Calculated properties

Task: estimate the r2SCAN+U result for LiFePtO$_4$ (Imma, #74).
Answer: energy above hull (E$_{hull}$) 0.0 meV per atom, density 6.92 g/cm^3 and energy of formation including the spin-orbit interaction -1.461 eV atom⁻¹

Task: estimate the DFT-r2SCAN result for RbK2VO4 (I-42m).
Answer: energy above hull (E$_{hull}$) 38 meV per atom, cohesive energy of the solid 4.64 eV atom⁻¹ and density 3.02 g/cm^3

Task: estimate the r2SCAN+rVV10 result for LiIn3Cl6 (Fm-3m).
Answer: energy above hull (E$_{hull}$) 19 meV per atom, cohesive energy of the solid 3.15 eV atom⁻¹ and density 3.76 g/cm^3

Q: What does DFT-r2SCAN give for Cu$_2$MgF$_6$ (Pnnm, #58)?
A: The energy above hull (E$_{hull}$) is 51 meV per atom, the cohesive energy of the solid is 4.09 eV atom⁻¹ and the density is 4.13 g/cm^3.

Q: What does DFT-r2SCAN give for CsCo$_2$Se$_2$ (I4/mmm, #139)?
A: The energy above hull (E$_{hull}$) is 68 meV per atom, the cohesive energy of the solid is 3.65 eV atom⁻¹ and the density is 5.81 g/cm^3.

Q: What does DFT-r2SCAN give for La$_2$MgO$_4$ (Cmce, #64)?
A: The energy above hull (E$_{hull}$) is 35 meV per atom, the cohesive energy of the solid is 6.44 eV atom⁻¹ and the density is 6.32 g/cm^3.

Q: What does r2SCAN+rVV10 give for C$_{12}$H$_{12}$O$_4$ (C2/m, #12)?
A: The energy above hull (E$_{hull}$) is 392 meV per atom, the cohesive energy of the solid is 4.82 eV atom⁻¹ and the density is 1.52 g/cm^3.

Task: estimate the r2SCAN+U result for TlMnIn$_2$O$_6$ (P1, #1).
Answer: energy above hull (E$_{hull}$) 69 meV per atom, density 7.73 g/cm^3 and energy of formation including the spin-orbit interaction -1.625 eV atom⁻¹

Q: What does DFT-r2SCAN give for BaBe2As2 (I4/mmm)?
A: The energy above hull (E$_{hull}$) is 0.0 meV per atom, the cohesive energy of the solid is 3.85 eV atom⁻¹ and the density is 5.12 g/cm^3.

Task: estimate the r2SCAN+rVV10 result for Cm$_4$Po$_3$S$_4$ (C2/m, #12).
Answer: energy above hull (E$_{hull}$) 3 meV per atom, cohesive energy of the solid 5.07 eV atom⁻¹, density 8.84 g/cm^3, total magnetic moment 0.00 μB per formula unit and energy of formation including the spin-orbit interaction -1.713 eV atom⁻¹

Task: estimate the DFT-r2SCAN result for Y$_3$GeS$_6$ (Cmc2$_1$, #36).
Answer: energy above hull (E$_{hull}$) 81 meV per atom, cohesive energy of the solid 5.21 eV atom⁻¹ and density 3.79 g/cm^3

Q: What does r2SCAN+rVV10 give for CoSCl (Pmmn, #59)?
A: The energy above hull (E$_{hull}$) is 83 meV per atom, the cohesive energy of the solid is 3.83 eV atom⁻¹ and the density is 3.97 g/cm^3.

Q: What does r2SCAN+rVV10 give for C$_{16}$H$_{16}$Cl$_2$N$_2$O$_3$ (P$\bar{1}$, #2)?
A: The energy above hull (E$_{hull}$) is 301 meV per atom, the cohesive energy of the solid is 4.83 eV atom⁻¹ and the density is 1.53 g/cm^3.

Task: estimate the r2SCAN+rVV10 result for Lu(HSeO$_3$)(SeO$_3$)·2H$_2$O (P2$_1$2$_1$2$_1$, #19).
Answer: energy above hull (E$_{hull}$) 0.0 meV per atom, cohesive energy of the solid 4.27 eV atom⁻¹ and density 4.45 g/cm^3

Q: What does DFT-r2SCAN give for Ba$_2$ZrW$_2$N$_6$ (R$\bar{3}$m, #166)?
A: The energy above hull (E$_{hull}$) is 39 meV per atom, the cohesive energy of the solid is 6.02 eV atom⁻¹, the density is 6.87 g/cm^3 and the energy of formation including the spin-orbit interaction is -1.062 eV atom⁻¹.

Task: estimate the r2SCAN+rVV10 result for Rb3K2AuBi2 (R-3m).
Answer: energy above hull (E$_{hull}$) 0.0 meV per atom, cohesive energy of the solid 2.18 eV atom⁻¹, density 5.00 g/cm^3 and energy of formation including the spin-orbit interaction -0.511 eV atom⁻¹